Simulation summary

* Cd₂Sc₃SbS₈ in R-3m: HSE06 hybrid DFT energy of formation -1.42 eV per atom